r²SCAN with spin–orbit coupling predicts that LaAlTe2 in Pm (remark: The undoped crystal's own electrons and holes change the coefficient by 10 μV/K or more up to 10¹⁸ per cm³ at 600 K and up to 10¹⁹ at 900 K, and the second set's often at heavier doping and lower temperature too. Those values hang on the gap, and on giving electrons and holes the same relaxation time. r2SCAN usually makes a gap too narrow. HSE06 gives these bands a gap of 0.56 eV) has a undoped conductivity over relaxation time (best conducting, 300 K) of 0.00027 ×10¹⁸ per Ω m s, a undoped conductivity over relaxation time (best conducting, 600 K) of 0.078 ×10¹⁸ per Ω m s, a undoped conductivity over relaxation time (best conducting, 900 K) of 0.70 ×10¹⁸ per Ω m s, a undoped conductivity over relaxation time (second, 300 K) of 0.00015 ×10¹⁸ per Ω m s, a undoped conductivity over relaxation time (second, 600 K) of 0.043 ×10¹⁸ per Ω m s and a undoped conductivity over relaxation time (second, 900 K) of 0.40 ×10¹⁸ per Ω m s.
HSE06 with spin–orbit coupling predicts that CaCu4As2 in R-3m has a undoped conductivity over relaxation time (300 K) of 180 ×10¹⁸ per Ω m s, a undoped conductivity over relaxation time (600 K) of 180 ×10¹⁸ per Ω m s and a undoped conductivity over relaxation time (900 K) of 170 ×10¹⁸ per Ω m s.
HSE06 with spin–orbit coupling gives LiBaAs in P-6m2 a undoped conductivity over relaxation time (a, 600 K) of 1.4e-05 ×10¹⁸ per Ω m s, a undoped conductivity over relaxation time (a, 900 K) of 0.0016 ×10¹⁸ per Ω m s, a undoped conductivity over relaxation time (c, 600 K) of 8.2e-05 ×10¹⁸ per Ω m s and a undoped conductivity over relaxation time (c, 900 K) of 0.0071 ×10¹⁸ per Ω m s.
r²SCAN with spin–orbit coupling predicts that orthorhombic Cu₂SiO₃ in Imm2 (remark: The undoped crystal's own electrons and holes change the coefficient by 10 μV/K or more up to 10¹⁸ per cm³ at 600 K and up to 10¹⁹ at 900 K, and the second set's often at heavier doping and lower temperature too. Those values, of which some even have their sign reversed, hang on the gap, and on giving electrons and holes the same relaxation time. r2SCAN usually makes a gap too narrow. HSE06 gives these bands a gap of 2.34 eV; The holes are so heavy that they may hop rather than move in bands, which the calculation assumes) has a undoped conductivity over relaxation time (600 K) of 0.0015 ×10¹⁸ per Ω m s and a undoped conductivity over relaxation time (900 K) of 0.057 ×10¹⁸ per Ω m s.
r²SCAN with spin–orbit coupling gives tetragonal Cu₂HgSiS₄ in I4̄2m (remark: The undoped crystal's own electrons and holes change the coefficient by 10 μV/K or more up to 10¹⁸ per cm³ at 600 K and up to 10¹⁹ at 900 K, and the second set's often at heavier doping and lower temperature too. Those values, of which some even have their sign reversed, hang on the gap, and on giving electrons and holes the same relaxation time. r2SCAN usually makes a gap too narrow. HSE06 gives these bands a gap of 1.56 eV) a undoped conductivity over relaxation time (600 K) of 0.0098 ×10¹⁸ per Ω m s and a undoped conductivity over relaxation time (900 K) of 0.17 ×10¹⁸ per Ω m s.
HSE06 with spin–orbit coupling gives triclinic Sn₂Se₃S in P1̄ a undoped conductivity over relaxation time (best conducting, 600 K) of 0.00052 ×10¹⁸ per Ω m s, a undoped conductivity over relaxation time (best conducting, 900 K) of 0.032 ×10¹⁸ per Ω m s, a undoped conductivity over relaxation time (second, 600 K) of 0.00047 ×10¹⁸ per Ω m s, a undoped conductivity over relaxation time (second, 900 K) of 0.029 ×10¹⁸ per Ω m s, a undoped conductivity over relaxation time (third, 600 K) of 0.00031 ×10¹⁸ per Ω m s and a undoped conductivity over relaxation time (third, 900 K) of 0.019 ×10¹⁸ per Ω m s.
r²SCAN with spin–orbit coupling gives tetragonal Ru₄Al₃B₂ in P4/mmm (remark: The undoped crystal's own electrons and holes change the coefficient by 10 μV/K or more up to 10²¹ per cm³ at 300 K, up to 10²¹ at 600 K and up to 10²¹ at 900 K, and the second set's often at heavier doping and lower temperature too. Those values hang on the overlap, and on giving electrons and holes the same relaxation time. r2SCAN can close a real gap. HSE06 gives these bands no gap) a undoped conductivity over relaxation time (a, 300 K) of 150 ×10¹⁸ per Ω m s, a undoped conductivity over relaxation time (a, 600 K) of 150 ×10¹⁸ per Ω m s, a undoped conductivity over relaxation time (a, 900 K) of 140 ×10¹⁸ per Ω m s, a undoped conductivity over relaxation time (c, 300 K) of 330 ×10¹⁸ per Ω m s, a undoped conductivity over relaxation time (c, 600 K) of 330 ×10¹⁸ per Ω m s and a undoped conductivity over relaxation time (c, 900 K) of 330 ×10¹⁸ per Ω m s.
r²SCAN with spin–orbit coupling gives rhombohedral Sb₈Te₉ in R3̄m (remark: The undoped crystal's own electrons and holes change the coefficient by 10 μV/K or more up to 10¹⁹ per cm³ at 300 K, up to 10²⁰ at 600 K and up to 10²⁰ at 900 K, and the second set's often at heavier doping and lower temperature too. Those values, of which some even have their sign reversed, hang on the overlap, and on giving electrons and holes the same relaxation time. r2SCAN can close a real gap. HSE06 gives these bands no gap) a undoped conductivity over relaxation time (300 K) of 3.5 ×10¹⁸ per Ω m s, a undoped conductivity over relaxation time (600 K) of 5.3 ×10¹⁸ per Ω m s and a undoped conductivity over relaxation time (900 K) of 7.5 ×10¹⁸ per Ω m s.